With r2SCAN+rVV10, we obtain for TeSe2 [P-3m1, no. 164] a cell volume of 82.29 Å³ and a number of atoms in the cell of 3.